{"formula": "monoclinic Th4GeAsS2", "sg": "No. 10", "xc": "r2SCAN+rVV10", "energy above the ground-state hull [meV per atom]": 3, "cohesive energy of the solid [eV/atom]": 6.51, "DOS at the Fermi level [per eV per atom]": 0.57, "bare electronic specific heat coefficient γ [mJ/(mol K²)]": 10.80, "D_calc [g/cc]": 9.33, "DFT+SOC formation energy [eV/atom]": -1.673}
{"formula": "orthorhombic CaGd2O4", "sg": "No. 62", "xc": "DFT (r2SCAN)", "heat capacity at 50 K and constant volume [J/(mol K)]": 29.4, "heat capacity at 100 K and constant volume [J/(mol K)]": 72.8, "heat capacity at 200 K and constant volume [J/(mol K)]": 125.3, "heat capacity at 298 K and constant volume [J/(mol K)]": 147.7, "heat capacity at 600 K and constant volume [J/(mol K)]": 167.3, "heat capacity at 1000 K and constant volume [J/(mol K)]": 171.5}
{"formula": "orthorhombic YNi3Rh2", "sg": "No. 65", "xc": "DFT (r2SCAN)", "energy above the ground-state hull [meV per atom]": 37, "cohesive energy of the solid [eV/atom]": 5.18, "DOS at the Fermi level [per eV per atom]": 0.96, "bare electronic specific heat coefficient γ [mJ/(mol K²)]": 13.56, "D_calc [g/cc]": 8.95}
{"formula": "monoclinic BaLa5S6", "sg": "No. 12", "xc": "r2SCAN+rVV10", "energy above the ground-state hull [meV per atom]": 31, "cohesive energy of the solid [eV/atom]": 5.92, "DOS at the Fermi level [per eV per atom]": 0.48, "bare electronic specific heat coefficient γ [mJ/(mol K²)]": 13.6, "D_calc [g/cc]": 5.42}